crystal & space group & method & result \\
\hline
Cs13Bi3F4 & Im-3m & r2SCAN & theoretical density 4.63 g/cm^3; cohesive energy (E_coh) 2.34 eV atom⁻¹; total density of states (TDOS) at EF 0.137 per eV per atom \\
Rh3Sn & Pmmn & PBE & theoretical density 11.44 g/cm^3; cohesive energy (E_coh) 5.31 eV atom⁻¹; total density of states (TDOS) at EF 1.12 per eV per atom \\
Li3W2N4 & R-3m & r2SCAN & theoretical density 7.83 g/cm^3; cohesive energy (E_coh) 5.19 eV atom⁻¹; total density of states (TDOS) at EF 0.21 per eV per atom \\
O7P2V & C2 & r2SCAN+U & theoretical density 3.35 g/cm^3; decomposition energy ΔEd (compound minus competing phases) 16 meV per atom \\